Computed values

Sc10Pt4Cu3Ag3Sn6Sb4 (P2)
functional: r2SCAN
unit cell volume: 641.1 Å³
number of formula units Z: 1

VRu2B (I-4)
functional: r2SCAN
unit cell volume (32 atoms): 368.0 Å³
volume per atom: 11.50 Å³

Cd4HgSTe4 (R3m)
functional: HSE06
unit cell volume (hexagonal axes): 997.7 Å³
number of formula units Z: 3

Sr2TaTiO6 (Fm-3m)
functional: PBEsol
unit cell volume (Z = 4): 498.2 Å³
volume per atom: 12.46 Å³

Pd3Pt5 (I4/mmm)
functional: PET-OMat-S (machine-learned potential)
unit cell volume (Z = 2): 246.9 Å³

BeCdO2 (P-4m2)
functional: SevenNet-l3i5 (machine-learned potential)
unit cell volume (Z = 1): 44.66 Å³

HoAu3 (Pmmn)
functional: MACE-MPA-0 (a learned potential that was trained on PBE), at its own relaxed structure and not DFT's
unit cell volume: 160.0 Å³
number of atoms in the cell: 8

RuB3 (P-6m2)
functional: PBEsol
unit cell volume (Z = 1): 32.48 Å³
volume per atom: 8.120 Å³

ordered In0.5Ga0.5N (Cm)
functional: PET-OMat-S (machine-learned potential)
unit cell volume: 221.3 Å³
number of atoms in the cell: 16

TaRu4Al3 (Im-3m)
functional: r2SCAN
unit cell volume (Z = 2): 222.4 Å³

Ta4V5 (I4/mmm)
functional: PET-OMAD-S (machine-learned potential)
unit cell volume: 271.8 Å³
number of atoms in the cell: 18
volume per atom: 15.10 Å³

LaCu2Sn2 (P4/nmm)
functional: PET-MAD-S 1.6 (machine-learned potential)
unit cell volume (Z = 2): 213.3 Å³

Cd2AsCl (P3m1)
functional: PBE
unit cell volume: 123.7 Å³
number of formula units Z: 1

A-type Ce2O3
functional: vdW-DF-cx
unit cell volume (5 atoms): 74.60 Å³

Ca2Y2O5 (I4/mmm)
functional: r2SCAN
unit cell volume (18 atoms): 324.9 Å³

Pb3SnS4 (P4/mmm)
functional: r²SCAN-L
unit cell volume (Z = 1): 210.2 Å³

Sc7SbS5 (Cmcm)
functional: r²SCAN+rVV10
unit cell volume: 982.8 Å³
number of atoms in the cell: 52

FeCoNi6 (Fm-3m)
functional: r2SCAN
unit cell volume (Z = 4): 343.0 Å³

KTi3Cl6 (C2/m)
functional: r²SCAN+rVV10
unit cell volume (Z = 2): 465.6 Å³

KTlPb2S3 (C2/m)
functional: r²SCAN+rVV10
unit cell volume: 872.8 Å³
number of formula units Z: 4

ordered Ba0.5Ca0.5O (P4/mmm)
functional: PBEsol
unit cell volume: 70.47 Å³
number of atoms in the cell: 4

Er4O4S3 (Amm2)
functional: r2SCAN
unit cell volume (Z = 2): 357.9 Å³
volume per atom: 16.27 Å³

In2SnTeO8 (Cmmm)
functional: r²SCANh
unit cell volume: 294.0 Å³
number of formula units Z: 2

V3ReOs2Be2 (C2)
functional: PBE
unit cell volume: 201.0 Å³
number of atoms in the cell: 16

MgAg2Se4 (I41/a)
functional: TM
unit cell volume (28 atoms): 608.6 Å³

PbGe5 (P2_1)
functional: PET-OMat-S (machine-learned potential)
unit cell volume: 289.8 Å³
number of formula units Z: 2

hexagonal close-packed Al
functional: PET-OMat-S (machine-learned potential)
unit cell volume (2 atoms): 33.03 Å³
volume per atom: 16.51 Å³

Ga5AlSb3As3 (P3m1)
functional: r2SCAN
unit cell volume (Z = 1): 311.4 Å³

ordered Hg0.5Zn0.5S0.75Se0.25 (R3m)
functional: HSE06
unit cell volume (hexagonal axes, 24 atoms): 569.7 Å³

KAg2Cl3 (Immm)
functional: SevenNet-l3i5 (machine-learned potential)
unit cell volume (Z = 2): 321.2 Å³
volume per atom: 26.77 Å³

CuBeGa2Si3BN8 (Pc)
functional: HSE06
unit cell volume: 295.4 Å³
number of atoms in the cell: 32
volume per atom: 9.230 Å³

GaAlB2P4 (Amm2)
functional: HSE06
unit cell volume: 251.3 Å³
number of formula units Z: 2
volume per atom: 15.71 Å³